Calculated properties

Task: estimate the r²SCAN result for Yb2RuB6 [Pbam].
Answer: average Bader volume per Yb atom 12.4 Å3, average Bader volume per Ru atom 14.4 Å3 and average Bader volume per B atom 9.0 Å3

Task: estimate the r²SCAN result for Hf3Co2Si3 [Cmcm].
Answer: shear modulus 112 GPa and E 278 GPa

Task: estimate the r²SCAN result for VAu5 (110) [Cmmm] (top layer half a plane of Au, then Au and Au).
Answer: mean of the two principal surface stresses (tension positive) 1.4 N/m

Task: estimate the HSE result for SnMo3O8 [P3m1].
Answer: calculated band gap 2.44 eV

Task: estimate the r²SCAN result for Sr2PdIn7 [P-4m2].
Answer: volume-specific absorption cross-section σ_abs/V of a small sphere in H₂O (400–700 nm) 15 μm²/μm³ and volume-specific absorption cross-section σ_abs/V of a small sphere in H₂O (700–1350 nm) 5.3 μm²/μm³

Task: estimate the r²SCAN result for GeO2 (germania) [Ibam].
Answer: crystal elongation from the Wulff construction 1.27, degree of flatness of the equilibrium particle shape 1.62, percentage of total facet area from the dominant form in the equilibrium morphology 64 %, Wulff-shape surface energy Σγ_hkl A_hkl/ΣA_hkl 0.607 J m⁻², energy of formation of a 5 nm nanocrystal -1.645 eV per atom and sphericity of the Wulff shape 0.79

Q: What does r2SCAN+rVV10 give for Pm-3m MgPd(110) on I-43d Bi4Si3O12(110) (remark: this method failed a lab check: work of separation)?
A: The work of separation (WoS) is 1.29 J m⁻².

Q: What does r²SCAN give for CaPd4P2 [P42/mnm]?
A: The interband part of Im ε(ω) at a photon energy of 0.5 eV is 91, the interband part of Im ε(ω) at a photon energy of 0.75 eV is 67, the interband part of Im ε(ω) at a photon energy of 1 eV is 36, the interband part of Im ε(ω) at a photon energy of 1.25 eV is 23, the interband part of Im ε(ω) at a photon energy of 1.5 eV is 21 and the interband part of Im ε(ω) at a photon energy of 2 eV is 13.

Q: What does r2SCAN with spin–orbit coupling give for chalcostibite CuSbS2 [Pnma] (remark: The undoped crystal's own electrons and holes change the coefficient by 10 μV/K or more up to 10¹⁹ per cm³ at 900 K, and the second set's often at heavier doping and lower temperature too. Those values, of which some even have their sign reversed, hang on the gap, and on giving electrons and holes the same relaxation time. r2SCAN usually makes a gap too narrow)?
A: The thermoelectric power of the undoped crystal parallel to the a axis at 600 K is -558 uV/K, the thermoelectric power of the undoped crystal parallel to the a axis at 900 K is -396 uV/K, the thermopower S (undoped, b direction, 600 K) is -600 uV/K, the thermopower S (undoped, b direction, 900 K) is -379 uV/K, the intrinsic Seebeck coefficient along the c axis at 600 K is -337 uV/K and the intrinsic Seebeck coefficient along the c axis at 900 K is -178 uV/K.

Task: estimate the r²SCAN result for a neutral Te vacancy in CdHg2STe2 [C2] (24-atom cell, from the pure elements).
Answer: formation energy E_f 1.37 eV

Task: estimate the r²SCAN result for Mn4FeGa5 [P4/mmm].
Answer: net magnetic moment μ 0.00 μB per atom

Task: estimate the r²SCAN result for SrZn3In [I4mm].
Answer: lightness in the CIE L*a*b* color space 85, CIE 1976 a* coordinate -7, CIELAB b* 13 and CIELAB chroma 15

Q: What does r²SCAN give for Sc7In3 [Immm]?
A: The Fermi-level density of states is 0.57 per eV per atom.

Q: What does r2SCAN+rVV10 give for C15H11N3O3 [Cc]?
A: The minimum H–N interatomic distance is 1.02 angstrom, the minimum C–H interatomic distance is 1.07 angstrom, the shortest C–C bond length is 1.21 angstrom, the minimum O–N interatomic distance is 1.23 angstrom, the minimum C–O interatomic distance is 1.24 angstrom and the minimum C–N interatomic distance is 1.36 angstrom.

Q: What does GGA-PBEsol give for Y2ScGaC [P4/mmm]?
A: The lattice constant a is 4.805 angstrom, the lattice parameter c is 4.457 angstrom, the density is 4.914 g/cm^3, the avg. NN distance rNN is 2.508 angstrom and the mean nearest-neighbour (NN) distance of yttrium for a coordination number of 2 is 2.402 angstrom.

Q: What does r2SCAN+U+rVV10 give for Cu2NiTeO6 [I212121]?
A: The calculated band gap is 1.72 eV.